crystal  space group  functional  shear elastic modulus [GPa]  Young's modulus E [GPa]  Poisson ratio  ρ_calc [g/cm3]  B [GPa]  universal anisotropy index A^U
Hg3 Mg1 Te4  I-42m, No. 121  r2SCAN+rVV10  13.1  35.5  0.36  6.86  41.8  1.2
C3 Sc1 Ti1 W2  Cm, No. 8  r2SCAN meta-GGA  137  337  0.23  9.81  196  0.67
Co1 Pd3 Sc4  P4/mmm, No. 123  r2SCAN meta-GGA  45.0  119  0.33  6.68  115  0.07
MgMnV4O12  C2  r2SCAN+U  30.9  78.6  0.27  3.18  56.2  0.34
LaRhSb  Pnma  r2SCAN meta-GGA  38.0  101  0.33  8.56  97.3  0.34
As2 Ni1 Ti2  P63/mmc, No. 194  r2SCAN meta-GGA  63.2  165  0.31  6.60  136  0.44
Mg1 Sr1  Pm-3m, No. 221  r2SCAN meta-GGA  12.1  30.3  0.25  2.51  20.5  2.7
Y2Rh3In  P-3m1  r2SCAN meta-GGA  46.3  124  0.34  8.94  131  0.09